Simulation summary

## Au(111)/Sn-terminated CaSnO3(010) (orthorhombic perovskite type) stack
r2SCAN+rVV10 results
remark: this method failed a lab check: a work of adhesion's change between two substrates
work of separation: 1.17 J/m²
work of adhesion (limited to the metal's work of cohesion): 1.17 J/m²
wetting angle: 92 degrees